Calculated properties

r2SCAN run on BaTbIO6 in P312 (remark: 4f levels left out) finished: convex hull distance ΔE_hull = 1 meV atom⁻¹, crystal density = 5.65 g/cm3, formation energy with SOC = -2.054 eV atom⁻¹
r2SCAN run on ilmenite-type silver antimonate finished: convex hull distance ΔE_hull = 19 meV atom⁻¹, E_coh = 3.92 eV atom⁻¹, crystal density = 6.67 g/cm3, formation energy with SOC = -1.122 eV atom⁻¹
r2SCAN run on BiF3N in C2/c finished: convex hull distance ΔE_hull = 104 meV atom⁻¹, E_coh = 3.93 eV atom⁻¹, crystal density = 5.45 g/cm3, formation energy with SOC = -1.877 eV atom⁻¹
r2SCAN run on sodium strontium technetium oxide Na3Sr3TcO8 in R-3m finished: convex hull distance ΔE_hull = 81 meV atom⁻¹, E_coh = 4.69 eV atom⁻¹, crystal density = 3.98 g/cm3
r²SCAN+rVV10 run on cesium cerium nickel sulfide Cs2CeNi3S6 in Fmmm finished: convex hull distance ΔE_hull = 10 meV atom⁻¹, E_coh = 4.45 eV atom⁻¹, crystal density = 4.36 g/cm3
r2SCAN run on strontium calcium cadmium fluoride SrCaCdF6 in P-31c finished: convex hull distance ΔE_hull = 99 meV atom⁻¹, E_coh = 4.70 eV atom⁻¹, crystal density = 3.90 g/cm3
r²SCAN+rVV10 run on Rb2AgCmBr6 in Fm-3m finished: convex hull distance ΔE_hull = 60 meV atom⁻¹, E_coh = 3.48 eV atom⁻¹, crystal density = 4.74 g/cm3, total magnetization = 0.00 μB per formula unit, formation energy with SOC = -1.684 eV atom⁻¹
r²SCAN+rVV10 run on Li-Ba-Bi compound LiBaBi in P6_3/mmc finished: convex hull distance ΔE_hull = 0.0 meV atom⁻¹, E_coh = 3.16 eV atom⁻¹, crystal density = 5.92 g/cm3, formation energy with SOC = -1.015 eV atom⁻¹
r2SCAN run on lithium yttrium manganese sulfide Li3Y2MnS6 in P-1 finished: convex hull distance ΔE_hull = 41 meV atom⁻¹, E_coh = 4.59 eV atom⁻¹, crystal density = 3.21 g/cm3
r²SCAN+rVV10 run on cesium hexachlororhenate in Fm-3m finished: convex hull distance ΔE_hull = 0.0 meV atom⁻¹, E_coh = 3.65 eV atom⁻¹, crystal density = 4.20 g/cm3, formation energy with SOC = -1.711 eV atom⁻¹
r²SCAN+rVV10 run on K3Sc2TiTe6 in C2/m finished: convex hull distance ΔE_hull = 9 meV atom⁻¹, E_coh = 3.92 eV atom⁻¹, crystal density = 4.50 g/cm3, formation energy with SOC = -1.321 eV atom⁻¹
r²SCAN+rVV10 run on Sr2Sb2S5 in Ima2 finished: convex hull distance ΔE_hull = 115 meV atom⁻¹, E_coh = 3.96 eV atom⁻¹, crystal density = 3.87 g/cm3, formation energy with SOC = -1.193 eV atom⁻¹
r²SCAN+U run on monoclinic ferric arsenate finished: convex hull distance ΔE_hull = 0.0 meV atom⁻¹, crystal density = 4.30 g/cm3; vs experiment: density 4.32 g/cm³ (monoclinic, single crystal, specific gravity)
r2SCAN run on PtGe3P2 in P1 finished: convex hull distance ΔE_hull = 81 meV atom⁻¹, E_coh = 4.33 eV atom⁻¹, crystal density = 7.08 g/cm3, formation energy with SOC = -0.313 eV atom⁻¹
r²SCAN+rVV10 run on C3H3KO3 in P21/c finished: convex hull distance ΔE_hull = 174 meV atom⁻¹, E_coh = 4.86 eV atom⁻¹, crystal density = 1.74 g/cm3
r2SCAN run on rubidium gadolinium copper sulfide Rb2Gd4Cu4S9 in C2/m finished: convex hull distance ΔE_hull = 5 meV atom⁻¹, E_coh = 4.77 eV atom⁻¹, crystal density = 5.29 g/cm3
r2SCAN run on Sr3Al3N5 in P-1 finished: convex hull distance ΔE_hull = 0.0 meV atom⁻¹, E_coh = 4.94 eV atom⁻¹, crystal density = 4.26 g/cm3
r²SCAN+U run on CaCrF5 in C2/c finished: convex hull distance ΔE_hull = 7 meV atom⁻¹, crystal density = 3.14 g/cm3
r²SCAN+rVV10 run on cesium actinium titanium sulfide CsAcTiS4 in P2_1/m finished: convex hull distance ΔE_hull = 0.0 meV atom⁻¹, E_coh = 5.08 eV atom⁻¹, crystal density = 4.17 g/cm3, formation energy with SOC = -1.960 eV atom⁻¹
r²SCAN+U run on copper platinum oxide Cu4PtO5 in P2/m finished: convex hull distance ΔE_hull = 15 meV atom⁻¹, crystal density = 7.81 g/cm3, formation energy with SOC = -0.767 eV atom⁻¹
r²SCAN+rVV10 run on strontium aluminum telluride SrAl2Te4 in P4/nbm finished: convex hull distance ΔE_hull = 0.0 meV atom⁻¹, E_coh = 3.78 eV atom⁻¹, crystal density = 4.69 g/cm3, formation energy with SOC = -0.990 eV atom⁻¹
r²SCAN+rVV10 run on lithium calcium bromide Li2Ca3Br8 in Cmce finished: convex hull distance ΔE_hull = 21 meV atom⁻¹, E_coh = 3.78 eV atom⁻¹, crystal density = 3.31 g/cm3
r²SCAN+rVV10 run on C15H12CrN2O2S2 in P-1 finished: convex hull distance ΔE_hull = 306 meV atom⁻¹, E_coh = 5.05 eV atom⁻¹, crystal density = 1.69 g/cm3
r²SCAN+rVV10 run on C5H5NCl2 in P2_1/m finished: convex hull distance ΔE_hull = 236 meV atom⁻¹, E_coh = 4.62 eV atom⁻¹, crystal density = 1.65 g/cm3
r²SCAN+rVV10 run on CaI2N2Sr3 in Cm finished: convex hull distance ΔE_hull = 10 meV atom⁻¹, E_coh = 3.93 eV atom⁻¹, crystal density = 4.75 g/cm3, formation energy with SOC = -1.351 eV atom⁻¹
r²SCAN+U run on Rb2PaNp3O12 in P-1 finished: convex hull distance ΔE_hull = 62 meV atom⁻¹, crystal density = 6.12 g/cm3
r2SCAN run on barium scandium oxide Ba2Sc2O5 in C2/c finished: convex hull distance ΔE_hull = 145 meV atom⁻¹, E_coh = 6.22 eV atom⁻¹, crystal density = 4.66 g/cm3
r²SCAN+rVV10 run on CsK2TlI4 in P2/m finished: convex hull distance ΔE_hull = 30 meV atom⁻¹, E_coh = 2.80 eV atom⁻¹, crystal density = 4.16 g/cm3, formation energy with SOC = -1.416 eV atom⁻¹
r2SCAN run on sodium lanthanum cadmium oxide NaLaCd2O4 in I4/mmm finished: convex hull distance ΔE_hull = 34 meV atom⁻¹, E_coh = 4.35 eV atom⁻¹, crystal density = 6.68 g/cm3
r²SCAN+rVV10 run on ordered W0.5Mo0.5Te2 in Cmm2 finished: convex hull distance ΔE_hull = 25 meV atom⁻¹, E_coh = 4.25 eV atom⁻¹, crystal density = 8.31 g/cm3, formation energy with SOC = -0.167 eV atom⁻¹
r2SCAN run on GeInO6Sb in P4_2nm finished: convex hull distance ΔE_hull = 46 meV atom⁻¹, E_coh = 4.58 eV atom⁻¹, crystal density = 6.69 g/cm3, formation energy with SOC = -1.703 eV atom⁻¹
r2SCAN run on calcium metaniobate in Pbam finished: convex hull distance ΔE_hull = 61 meV atom⁻¹, E_coh = 6.62 eV atom⁻¹, crystal density = 4.54 g/cm3; vs experiment: CaNb2O6 (Pbcn): density 4.72 g/cm³